First-principles data

CuAu-type copper gallium telluride was studied in DFT-r2SCAN, where its unit cell volume equals 109.3 Å³ and its number of formula units Z equals 1.
Within DFT-HSE06, Cu2TlKCl4 in No. 23 (remark: doubtful) is found to have a volume of the conventional unit cell of 456.3 Å³ and a number of formula units Z of 2.
VMnAl in I4mm was studied in MACE-MPA-0 (machine-learned potential), where its cell volume V equals 77.25 Å³ and its number of atoms in the cell equals 6.
Si2STeSe2 in No. 8 was studied in optPBE-vdW, where its unit cell volume equals 374.8 Å³ and its number of formula units Z equals 2.
Ca2Y2AgAuSe2Te4 in Amm2 was studied in SevenNet-0 (machine-learned potential), where its unit cell volume (Z = 2) equals 670.3 Å³.
Within GFN1-xTB (tight binding), Sn4CGe3 in No. 115 is found to have a volume of the unit cell of 189.2 Å³, a number of formula units Z of 1 and a volume per atom of 23.66 Å³.
ordered InP0.4Sb0.6 in No. 44 was studied in DFT (LDA), where its cell volume V (20 atoms) equals 602.2 Å³.
LaAuIn2 in I4/mmm was studied in DFT-r2SCAN, where its volume of the unit cell (16 atoms) equals 409.1 Å³.